According to SevenNet-l3i5 (machine-learned potential), trigonal cesium yttrium scandium sulfide (Cs2YScS4) [P-3m1, trigonal] has a Voigt–Reuss–Hill shear modulus of 23.18 GPa, a polycrystalline Young's modulus (Hill) of 58.85 GPa, a C11 of 73.80 GPa, a C12 of 26.71 GPa, a C13 of 24.56 GPa and a C33 of 83.50 GPa.

According to PET-OMAD-S (machine-learned potential), trigonal gold copper bromide (AuCuBr6) [P-3, trigonal] has a Voigt–Reuss–Hill shear modulus of 7.00 GPa, a polycrystalline Young's modulus (Hill) of 18.90 GPa, a highest Γ-point phonon frequency of the simulation cell of 206.7 cm⁻¹, a relative energy E_rel (reference: R-3 ordering) of 16.15 meV atom⁻¹, a Poisson's ratio from the Hill-averaged bulk and shear moduli of 0.350 and a longitudinal acoustic velocity (polycrystalline average) of 2.272 km/s.

According to SevenNet-0 (machine-learned potential), orthorhombic MgSiO3 [Ibam, orthorhombic] has a Voigt–Reuss–Hill shear modulus of 32.80 GPa, a polycrystalline Young's modulus (Hill) of 90.15 GPa, a highest Γ-point phonon frequency of the simulation cell of 1075 cm⁻¹, a Poisson's ratio from the Hill-averaged bulk and shear moduli of 0.374, a longitudinal acoustic velocity (polycrystalline average) of 8.389 km/s and a polycrystalline shear wave velocity of 3.762 km/s. Measurements on MgSiO3 (bridgmanite, Pnma) find a longitudinal speed of sound of 10.94 km/s. Measurements on MgSiO3 (enstatite, Pbca) find a Poisson's ratio of 0.22. Measurements on MgSiO3 (enstatite, orthorhombic pyroxene) find a shear modulus of 75.7 GPa (298 K, isotropic average). Measurements on MgSiO3 (perovskite, Pnma) find a transverse speed of sound of 6.69 km/s (298 K). Measurements on MgSiO3 (phase not stated) find a Young's modulus of 90 GPa (ceramic).

According to MACE-MPA-0 (machine-learned potential), cubic intermetallic Co3Pt [Pm-3m, cubic] has a Voigt–Reuss–Hill shear modulus of 115.5 GPa, a polycrystalline Young's modulus (Hill) of 294.2 GPa, a C11 of 326.5 GPa, a C12 of 161.0 GPa, a C44 of 144.5 GPa and a Poisson's ratio from the Hill-averaged bulk and shear moduli of 0.273.